First-principles data

Formula & Space group & System & Functional & E_ZPL (hole capture, initial charge -1) [eV] & Relaxation energy E_rel (hole capture, initial charge -1) [eV] \\
\hline
monoclinic Ga₂BaGe₂O₈ & P2₁/c, monoclinic & Oᵢ & r2SCAN with HSE06 band edges & 2.94 & 2.40 \\